First-principles data

[DFT-r2SCAN] rhombohedral ZnCu2La in No. 166: electric field gradient (EFG) V_zz at lanthanum nuclei = -4.52 ×10²¹ V/m², asymmetry parameter η of the La EFG tensor = 0.00, abs(C_Q) for La = 22.5 MHz, max. NQR freq. (La) = 4.82 MHz, electric field gradient (EFG) V_zz at copper nuclei = 7.99 ×10²¹ V/m², asymmetry parameter η of the Cu EFG tensor = 0.00
[DFT-r2SCAN] monoclinic Ti2ZrO6 in No. 8: first-order pressure coefficient of the electronic gap = 8.5 meV/GPa, calculated band gap volume deformation potential = -1.51 eV, calculated logarithmic volume derivative of the minimum direct bandgap = -1.51 eV, bulk modulus (K) = 177 GPa
[DFT-r2SCAN] orthorhombic BiY2SbO8 in No. 65: electric field gradient (EFG) V_zz at yttrium nuclei = 4.18 ×10²¹ V/m², asymmetry parameter η of the Y EFG tensor = 0.16, electric field gradient (EFG) V_zz at bismuth nuclei = 38.5 ×10²¹ V/m², asymmetry parameter η of the Bi EFG tensor = 0.93, abs(C_Q) for Bi = 393 MHz, max. NQR freq. (Bi) = 60.6 MHz
[DFT-HSE06] tetragonal Ga2Fe6N in No. 123, +2.4% biaxial strain in the (001) plane, other dimensions held: magnetization M = 1.75 μB/atom
[DFT-r2SCAN] tetragonal Al2Ir3Fe in No. 123: modulus of rigidity = 125 GPa, elastic modulus = 322 GPa, Poisson's ratio (μ) = 0.29, ρ_calc = 14.1 g/cm³, bulk modulus (K) = 252 GPa, A_U = 0.25
[DFT-r2SCAN] orthorhombic AgMg2N in No. 63: Ag 4d partial density of states at the Fermi level per eV per Ag atom = 0.028, N 2p partial density of states at the Fermi level per eV per N atom = 0.18
[r²SCAN+rVV10] rhombohedral ordered Ta0.25Nb0.75S2 in No. 166: modulus of rigidity = 25.7 GPa, elastic modulus = 65.0 GPa, Poisson's ratio (μ) = 0.27, ρ_calc = 4.96 g/cm³, bulk modulus (K) = 37.8 GPa, A_U = 7.1
[DFT-r2SCAN] PdAuF4 in C2/c: elastic tensor component C44 = 13.0 GPa, elastic tensor component C55 = 27.8 GPa, elastic tensor component C66 = 24.3 GPa, elastic tensor component C15 = 10.7 GPa, elastic tensor component C25 = 19.1 GPa, elastic tensor component C35 = -1.4 GPa
[DFT-PBEsol] Sc2GeSe4 in Fd-3m (remark: doubtful): static ε_r = 25.1
[DFT-r2SCAN] orthorhombic In2RhEu in No. 63: K_0 = 70 GPa
[DFT-r2SCAN] hexagonal CuCdBa in No. 187: ΔE_f = -0.13 eV atom⁻¹
[r²SCAN+rVV10] tetragonal Sc2Ca2Sb2P in No. 139: reflectivity at 450 nm = 44 %, reflectivity at 550 nm = 36 %, reflectivity at 633 nm = 37 %, reflectivity at 650 nm = 36 %
[DFT-r2SCAN] tetragonal Ni9V2As in No. 123: g(E_F) = 0.80 per eV per atom
[DFT-r2SCAN] orthorhombic ZnCu2SiSe2S2 in No. 42: cell volume per atom = 19.4 Å3/atom
[r²SCAN+rVV10] orthorhombic ordered Hg0.75Cd0.25H in No. 71: DOS at the Fermi level (SOC included) = 0.18 per eV per atom
[r²SCAN+rVV10 with HSE06 band edges] AgP15 in P-1, P vacancy, site 2i at 0.37 0.55 0.63, in the growth that favours it most (remark: further charges may be stable): formation energy (E_F = E_g/2) = 1.61 eV
[DFT-PBEsol] tetragonal ordered Ga0.6Al0.4As in No. 119, (100) facet, 6.0 Å film: CBM depth below vacuum = 5.00 eV
[DFT-PBEsol] Sn2GeSi in R-3m, +2.4% biaxial strain in the (11-20) plane, other dimensions held: electronic density of states near the Fermi level (within about 0.2 eV) = 0.149 states/eV per atom, mean biaxial stress (tension positive) = 2.802 GPa
[DFT-r2SCAN] rhombohedral Bi2CaO4 in No. 160: mean net atomic charge of Ca from Bader analysis = 1.60 e, mean net atomic charge of Bi from Bader analysis = 1.85 e, mean net atomic charge of O from Bader analysis = -1.33 e
[DFT-r2SCAN] Mg6HfO8 in Fm-3m, at 600 K: 50% thermal conductivity accumulation frequency at 100 nm grain size = 99 cm-1, 90% thermal conductivity accumulation frequency at 100 nm grain size = 294 cm-1
[r²SCAN shifted to the HSE06 gap] orthorhombic Cm2S3 in No. 62: static index of refraction (electronic only) = 2.80, high-frequency dielectric constant = 7.84, index of refraction at 589 nm = 3.07, long-wavelength birefringence = 0.025, birefringence at 589 nm = 0.103, direct absorption edge (α = 1 μm⁻¹) = 1.63 eV
[MS-PBEl] trigonal In3Fe2 in No. 164 (remark: doubtful: it includes the strain energy of another functional's geometry): ΔE_f = 0.09 eV atom⁻¹
[vdW-DF] tetragonal GaMoSb in No. 107: electronic density of states near the Fermi level (within about 0.4 eV) = 0.337 states/eV per atom
[r²SCAN+rVV10] rhombohedral N3H12O7P in No. 161: m_e* = 1.50 m₀